Simulation summary

## Zn2Ta2VO8 in C2/c, No. 15
r²SCAN+rVV10 results
conventional cell volume: 581.9 Å³
number of atoms in the cell: 52

## scheelite-type RbReO4
r2SCAN results
conventional cell volume: 451.7 Å³
number of atoms in the cell: 24

## Sc3Zr6GaGe7Te in Pmmn, No. 59
r²SCAN+rVV10 results
conventional cell volume: 699.5 Å³
number of formula units Z: 2

## Cs2TaSeCl5 in I4mm, No. 107
r²SCAN+rVV10 results
conventional cell volume (Z = 2): 547.9 Å³

## TiNb in Pm-3m, No. 221
PBEsol results
conventional cell volume: 33.52 Å³
number of formula units Z: 1

## KVNiAs2 in I-4m2
r2SCAN results
conventional cell volume: 209.8 Å³
number of formula units Z: 2
volume per atom: 20.98 Å³

## Si2GeSn in Pmm2, No. 25
rev-vdW-DF2 results
conventional cell volume: 196.2 Å³
number of formula units Z: 2

## NaLaHf2O6 in I-42m, No. 121
WC results
conventional cell volume: 263.9 Å³
number of formula units Z: 2
volume per atom: 13.19 Å³

## SrGa2O4 in P63, No. 173
r2SCAN results
conventional cell volume: 807.5 Å³
number of atoms in the cell: 56

## InVO3 in P63mc, No. 186
r²SCAN+U results
conventional cell volume: 118.9 Å³
number of atoms in the cell: 10

## TiTaFeIr in F-43m, No. 216
PBEsol results
conventional cell volume: 232.1 Å³
number of atoms in the cell: 16
volume per atom: 14.51 Å³

## Y2Co2Ga in P4/mbm, No. 127
HISS results
remark: doubtful: it relaxed to a cell whose proportions differ from the given one's by over 8%
conventional cell volume: 206.3 Å³
number of formula units Z: 2

## Ta3Ti3C4 in P3m1
MACE-MPA-0 (machine-learned potential) results
conventional cell volume (10 atoms): 128.3 Å³
volume per atom: 12.83 Å³

## GaP
PET-OMAD-S (machine-learned potential) results
conventional cell volume: 160.9 Å³
number of formula units Z: 4
volume per atom: 20.11 Å³

## fcc Ti
EAM (force field) results
conventional cell volume: 71.72 Å³
number of atoms in the cell: 4
volume per atom: 17.93 Å³

## Sn4CSi3 in Amm2
r2SCAN results
conventional cell volume (16 atoms): 388.5 Å³
volume per atom: 24.28 Å³